[r2SCAN meta-GGA] SrHgBe2F8 (C2/m): theoretical minimum direct energy gap = 4.41 eV, bandgap calculated with spin–orbit coupling (SOC) = 4.03 eV
[HSE06 hybrid DFT] PbHg2S2I2 (P4/mbm): theoretical minimum direct energy gap = 2.39 eV, bandgap calculated with spin–orbit coupling (SOC) = 1.90 eV, theoretical lowest direct energy gap with spin–orbit effects = 1.90 eV